Simulation summary

- cubic NaTaO3 (Pm-3m): r2SCAN Poisson's ratio ν<sub>H</sub> in the Hill approximation 0.260, longitudinal wave velocity of the polycrystalline aggregate 7.421 km s⁻¹, isotropic aggregate V<sub>S</sub> 4.226 km s⁻¹, Debye temperature from elastic constants 606.2 K
- Sr3GaO (Pm-3m): LDA Poisson's ratio ν<sub>H</sub> in the Hill approximation 0.289, longitudinal wave velocity of the polycrystalline aggregate 4.163 km s⁻¹, isotropic aggregate V<sub>S</sub> 2.267 km s⁻¹, Debye temperature from elastic constants 257.3 K
- Ag3BiSe4 (P-43m): r2SCAN Poisson's ratio ν<sub>H</sub> in the Hill approximation 0.416, longitudinal wave velocity of the polycrystalline aggregate 3.158 km s⁻¹, isotropic aggregate V<sub>S</sub> 1.198 km s⁻¹, Debye temperature from elastic constants 132.8 K
- cubic antiperovskite Sr<sub>3</sub>SiO (#221): MACE-MPA-0 (machine-learned potential) Poisson's ratio ν<sub>H</sub> in the Hill approximation 0.188, longitudinal wave velocity of the polycrystalline aggregate 4.830 km s⁻¹, isotropic aggregate V<sub>S</sub> 2.995 km s⁻¹, Debye temperature from elastic constants 333.1 K
- VRuNiAu (#47): PBEsol Poisson's ratio ν<sub>H</sub> in the Hill approximation 0.295, longitudinal wave velocity of the polycrystalline aggregate 5.605 km s⁻¹, isotropic aggregate V<sub>S</sub> 3.021 km s⁻¹, Debye temperature from elastic constants 424.3 K